formula	space group	theory	result
HgCd₃Se₄	P4̄3m, no. 215	r²SCAN+rVV10	volume of the unit cell 228.3 Å³; number of formula units Z 1
LiBiZr2O6	P4/mmm	PET-OMAD-S (machine-learned potential)	volume of the unit cell 136.3 Å³; number of formula units Z 1; volume per atom 13.63 Å³
CaHfPt₂Sn	I4̄m2, no. 119	optB86b-vdW	volume of the unit cell (Z = 2) 218.2 Å³; volume per atom 21.82 Å³
Tl₂CaO₄	Cmcm, no. 63	r2SCAN	volume of the unit cell (Z = 4) 388.1 Å³
GeGaSbTe₄	R3m, no. 160	rev-vdW-DF2	volume of the unit cell (hexagonal axes, 21 atoms) 608.5 Å³
fcc platinum	-	MEAM (force field)	volume of the unit cell 60.11 Å³; number of atoms in the cell 4
Ti₅SiSb₂	I4/mcm, no. 140	r2SCAN	volume of the unit cell 552.3 Å³; number of atoms in the cell 32
Ge₆SnSi	Pm, no. 6	RPBE	volume of the unit cell 210.2 Å³; number of atoms in the cell 8